First-principles data

r2SCAN meta-GGA gives Ba2In2O5 (space group P4/mmm) a ∂E_g/∂p of 9.7 meV/GPa, a theoretical band gap volume deformation potential of -1.01 eV, a theoretical change in the smallest direct energy gap per unit volumetric strain of -3.66 eV and an incompressibility K of 104 GPa.
r2SCAN meta-GGA gives the (110) surface of K2AlF5 (space group P4/mmm) (ending in half a plane of K over F) a mean tensile surface stress (τ_11 + τ_22)/2 of -0.1 N/m.
dielectric-dependent PBE0 gives a 4H-SiC channel with a B₀.₆Mg₀.₄O₁.₃ dielectric (remark: a learned potential made the glass) a theoretical band-gap energy of the gate insulator of 8.371 eV.
r2SCAN meta-GGA gives a (101̄0)-oriented hexagonal YCuIn surface (space group P6̄2m, No. 189) (top layer YCuIn, then In) a work function of 4.0 eV.
r2SCAN meta-GGA predicts that a neutral Ge vacancy (V_Ge) (site 2 of 3) in hexagonal SnGe (space group P6̄m2, No. 187) (in the germanium-rich limit, using a cell of 36 atoms) (remark: doubtful) has a ΔE_f of 1.8 eV.
r2SCAN meta-GGA gives monoclinic KHTeOF₄ (space group P2₁, No. 4) an O quadrupolar coupling constant C_Q (absolute value) of 8.13 MHz and an O NQR frequency ν_NQR (highest line) of 2.18 MHz.
r2SCAN meta-GGA predicts that tetragonal MnPdAuZn (space group I4̄m2, No. 119) has an electric field gradient (EFG) V_zz at zinc nuclei of -1.28 ×10²¹ V/m², a (V_xx − V_yy)/V_zz at the Zn site of 0.00, a Zn quadrupolar coupling constant C_Q (absolute value) of 3.79 MHz and a Zn NQR frequency ν_NQR (highest line) of 1.14 MHz.
r2SCAN+rVV10 predicts that rhombohedral K₃Na₅Cl₈ (space group R3̄m, No. 166) has an average volume per atom of 25 Å³/atom.